Calculated properties

## magnesium telluride (MgTe) (space group No. 166), two-dimensional structure, 4 ML
PBEsol+D3(BJ) results
surface electron affinity χ: 3.4 eV

## HgCdTe2 (space group No. 160), (01-18) facet, outermost layer CdTe (out of HgCdTe2), subsurface HgCdTe2, from the bulk band edges
DFT-HSE06 results
surface electron affinity χ: 5.1 eV

## K3LaF6 (space group No. 12), (010) facet, t_film = 10.0 Å
DFT-PBEsol results
surface electron affinity χ: 2.0 eV

## Ba2TaN3 (space group No. 15), (010) facet, outermost layer 2 Ba, subsurface 2 N, 2 Ba and 2 N, from the bulk band edges
DFT-r2SCAN results
surface electron affinity χ: -0.1 eV